Simulation summary

When PaRuGe [No. 62] is calculated with r2SCAN meta-GGA, the cell volume V is 222.8 Å³, the number of formula units Z is 4 and the volume per atom is 18.57 Å³.